Simulation summary

| Formula | Symmetry | Functional | Distance to the next valence band [eV] |
|---|---|---|---|
| Mg3HgO4 | Pmn21 | r2SCAN | 0.00 |